Simulation summary

orthorhombic Y3ZrN4 [No. 65] was studied in r²SCAN (remark: the crystal is unstable), where its energy given off on taking up solid Al equals 0.42 eV per Al atom.